crystal, space group, method, remark, result
GaAlN2, R3m, r²SCAN, -, unit-cell volume (hexagonal axes) 131.0 Å³; number of formula units Z 3
Ti5CrN6, "C2/m, monoclinic", GGA-PBEsol, not the ground state, unit-cell volume 219.4 Å³; number of atoms in the cell 24; volume per atom 9.143 Å³
Cd4S3Te, Cm, r²SCAN, -, unit-cell volume 443.2 Å³; number of formula units Z 2
Cs2SeI6, "Fm-3m, cubic", optB88-vdW, -, unit-cell volume 1563 Å³; number of atoms in the cell 36; volume per atom 43.41 Å³
TaTi2C3, "P4/nmm, tetragonal", PET-OMat-S (machine-learned potential), -, unit-cell volume 127.1 Å³; number of atoms in the cell 12
Ba2TiOF6, "Cc, monoclinic", r²SCAN, -, unit-cell volume (Z = 4) 614.8 Å³; volume per atom 15.37 Å³
cubic SrF2, -, GGA-PBEsol, -, unit-cell volume (Z = 4) 190.9 Å³; volume per atom 15.91 Å³
ordered Cs1.5K0.5Se, "P-4m2, tetragonal", r2SCAN+rVV10, -, unit-cell volume 275.9 Å³; number of atoms in the cell 6
Cd3Zn3S2Te4, "P3m1, trigonal", GGA-PBEsol, -, unit-cell volume (Z = 1) 333.9 Å³; volume per atom 27.82 Å³
Sb2Te3, R-3m, PBE+D3(BJ), -, unit-cell volume (hexagonal axes) 472.1 Å³; number of formula units Z 3; volume per atom 31.47 Å³
RbReF6, R-3m, SevenNet-l3i5 (machine-learned potential), -, unit-cell volume (hexagonal axes) 431.6 Å³; number of formula units Z 3
SnSe2, "Fd-3m, cubic", mBEEF, -, unit-cell volume 1326 Å³; number of atoms in the cell 48
MnPd, "P63/mmc, hexagonal", MACE-MPA-0 (machine-learned potential), not the ground state, unit-cell volume (Z = 2) 61.56 Å³
ordered CdSe0.5S0.5, "Pmn21, orthorhombic", MACE-MPA-0 (machine-learned potential), -, unit-cell volume 225.5 Å³; number of atoms in the cell 8
PSI, "C2/m, monoclinic", r2SCAN+D3(BJ), -, unit-cell volume 311.7 Å³; number of atoms in the cell 12
BaSc2As2, "I4/mmm, tetragonal", PET-OMat-S (machine-learned potential), -, unit-cell volume 272.7 Å³; number of atoms in the cell 10
A15 Nb3Rh, -, r²SCAN, -, unit-cell volume 136.5 Å³; number of formula units Z 2
Sc2MgHfAs4, "I4/mmm, tetragonal", r²SCAN, -, unit-cell volume 328.0 Å³; number of atoms in the cell 16
CaIr2In2, "I4/mmm, tetragonal", r²SCAN, -, unit-cell volume 217.4 Å³; number of atoms in the cell 10
La2MgRh4Ga3, "P-4m2, tetragonal", r²SCAN, -, unit-cell volume 191.1 Å³; number of atoms in the cell 10
SmMo6S8, R-3, r²SCAN, -, "unit-cell volume (hexagonal axes, Z = 3) 828.0 Å³"
Mn4CoAs4, "I4/m, tetragonal", r²SCAN, -, unit-cell volume (Z = 2) 301.3 Å³
Gd(OH)S, "P21/m, monoclinic", r²SCAN, -, unit-cell volume (Z = 2) 128.9 Å³
fcc Sb, -, CHGNet 0.3.0 (machine-learned potential), -, unit-cell volume 109.9 Å³; number of atoms in the cell 4; volume per atom 27.47 Å³